{"formula": "K6Pb2O5", "sg": "P-1, triclinic", "case": "(101) surface, top layer O, then 2 K, from the bulk band edges", "xc": "HSE06 hybrid DFT", "surface electron affinity (EA) [eV]": -0.10}
{"formula": "CuSeO4·5H2O", "sg": "P-1, triclinic", "case": "(011) surface, top layer O (out of OH2), then 2 H (out of OH2) and H, from the bulk band edges", "xc": "HSE06 hybrid DFT", "surface electron affinity (EA) [eV]": 3.62}
{"formula": "AsS2", "sg": "P21, monoclinic", "case": "(11-1) surface, top layer S, then AsS and 2 S, from the bulk band edges", "xc": "HSE06 hybrid DFT", "surface electron affinity (EA) [eV]": 4.01}
{"formula": "SrCoRuO6", "sg": "P312", "case": "(11-22) surface, ending in O over 2 O, from the bulk band edges", "xc": "r2SCAN+U", "surface electron affinity (EA) [eV]": 5.98}
{"formula": "Pd(SO4)2", "sg": "C2/m, monoclinic", "case": "(010) surface, top layer 2 O, then PdS2O4, from the bulk band edges", "xc": "r2SCAN+rVV10", "surface electron affinity (EA) [eV]": 6.88}
{"formula": "CuAu-ordered CuInS2", "sg": "P-4m2", "case": "(001) surface, ending in half a plane of Cu over S, from the bulk band edges", "xc": "r2SCAN meta-GGA", "surface electron affinity (EA) [eV]": 4.61, "observed": "CuInS2 (chalcopyrite, I-42d): surface electron affinity = 4.04 eV"}
{"formula": "sodium superoxide (NaO2)", "sg": "Pa-3, cubic", "case": "(110) surface, 7.7-Å-thick slab", "xc": "rVV10", "surface electron affinity (EA) [eV]": 3.25}
{"formula": "ordered Mg0.125Cd0.875Te", "sg": "F-43m, cubic", "case": "(210) surface, top layer half a plane of Te, then MgCd3, from the bulk band edges", "xc": "r2SCAN+rVV10", "surface electron affinity (EA) [eV]": 4.70}
{"formula": "IrSb2", "sg": "P21/c, monoclinic", "case": "(100) surface, top layer Sb, then Ir, from the bulk band edges", "xc": "HSE06 hybrid DFT", "surface electron affinity (EA) [eV]": 4.08}
{"formula": "MnSn4Te5", "sg": "I4, tetragonal", "case": "(110) surface, 13.8-Å-thick slab", "xc": "r2SCAN+rVV10", "remark": "not the ground state", "surface electron affinity (EA) [eV]": 3.85}
{"formula": "VNbO4", "sg": "P2/c", "case": "(001) surface, 10.0 Å film", "xc": "r2SCAN meta-GGA", "surface electron affinity (EA) [eV]": 4.58}
{"formula": "USbAsO6", "case": "two-dimensional (2D) nanosheet, both in-plane lattice constants changed by +3%", "xc": "vdW-DF-cx", "remark": "doubtful", "electron affinity (EA) [eV]": 4.46}
{"formula": "Bi3O2S3", "sg": "I4/mmm, tetragonal", "case": "(116) surface, top layer Bi2S, then Bi, from the bulk band edges", "xc": "HSE06 hybrid DFT", "surface electron affinity (EA) [eV]": 3.95}
{"formula": "PbAt2", "case": "two-dimensional (2D) nanosheet", "xc": "DFT-LDA", "electron affinity (EA) [eV]": 4.17}
{"formula": "scandium aluminate perovskite", "case": "(100) surface, 7.8-Å-thick slab", "xc": "HSE06 hybrid DFT", "surface electron affinity (EA) [eV]": 2.64}
{"formula": "14H-lead iodide", "case": "two-dimensional (2D) nanosheet, 4-layer-thick film", "xc": "DFT-LDA", "surface electron affinity (EA) [eV]": 4.25}